Computed values

the Ba-Fe compound Ba4Fe (Pm-3m, No. 221) was studied in r2SCAN+SOC, where its density of electronic states g(E) within roughly 0.2 eV on either side of the Fermi level equals 0.725 states/eV per atom, its maximum local spin moment equals 2.920 μ_B and its largest magnitude of the atomic orbital moment μL equals 0.033 μ_B.

Within rSCAN, C49 Si2Zr (pressurized to 20 GPa) is found to have a density of electronic states g(E) within roughly 0.2 eV on either side of the Fermi level of 0.166 states/eV per atom.

Within DFT (r2SCAN), the (110) surface of NaO3 (Imm2) (13.4 Å film) (remark: doubtful: the cells may differ in a second way, such as a distortion that only some of them made, so their differences needn't come from the stated change) is found to have a density of electronic states g(E) within roughly 0.2 eV on either side of the Fermi level of 0.287 states/eV per atom.

Within DFT (PBEsol), a (100)-oriented surface of Pu-Ni-Sn compound Pu2Ni2Sn (P4/mbm, No. 127) (thickness t = 10.5 Å) (remark: not the ground state) is found to have a density of electronic states g(E) within roughly 0.2 eV on either side of the Fermi level of 3.322 states/eV per atom, an electron spin polarization in an energy window around EF of 85.68 % and a maximum local spin moment of 4.951 μ_B.

Within DFT (PBEsol), the Nb-Mn-Ru-Ga compound NbMnRuGa (F-43m, No. 216) is found to have a density of electronic states g(E) within roughly 0.2 eV on either side of the Fermi level of 0.862 states/eV per atom, a mean carrier speed at the Fermi energy of 2.131 10⁵ m/s, an electron spin polarization in an energy window around EF of -83.06 %, a Voigt–Reuss–Hill shear modulus of 97.65 GPa, a Hill-averaged Young's modulus of 257.0 GPa and a single-crystal elastic constant C11 of 330.8 GPa.

Within optB86b-vdW, B2La2NiPdRh4 (I4/mmm, No. 139) (uniaxial strain ε = +3% along [001]) is found to have a density of electronic states g(E) within roughly 0.2 eV on either side of the Fermi level of 0.231 states/eV per atom.

the molybdenum gold carbide Mo2AuC (R-3m, No. 166) was studied in WC, where its density of electronic states g(E) within roughly 0.2 eV on either side of the Fermi level equals 0.649 states/eV per atom and its mean carrier speed at the Fermi energy equals 3.960 10⁵ m/s.

the Ta-Nb-Ga compound Ta4NbGa3 (I4/mmm, No. 139) was studied in LAK, where its density of electronic states g(E) within roughly 0.2 eV on either side of the Fermi level equals 0.463 states/eV per atom.